{"formula": "As-S-Te glass (35 at.% S and 25 at.% Te, balance As)", "xc": "r2SCAN+rVV10", "remark": "a learned potential made the glass; this method failed its lab check; its conductivities tend to be low", "kAF (T = 100 K) [W m-1 K-1]": 0.128, "kAF (T = 150 K) [W m-1 K-1]": 0.136, "kAF (T = 200 K) [W m-1 K-1]": 0.140, "kAF (T = 250 K) [W m-1 K-1]": 0.142, "kAF (T = 400 K) [W m-1 K-1]": 0.144, "kAF (T = 500 K) [W m-1 K-1]": 0.145}
{"formula": "ITZO glass (Zn:In:Sn = 43:33:24)", "xc": "r2SCAN+rVV10", "remark": "a learned potential made the glass; this method failed its lab check; its conductivities tend to be low", "kAF (T = 100 K) [W m-1 K-1]": 0.453, "kAF (T = 150 K) [W m-1 K-1]": 0.587, "kAF (T = 200 K) [W m-1 K-1]": 0.677, "kAF (T = 250 K) [W m-1 K-1]": 0.739, "kAF (T = 400 K) [W m-1 K-1]": 0.832, "kAF (T = 500 K) [W m-1 K-1]": 0.859}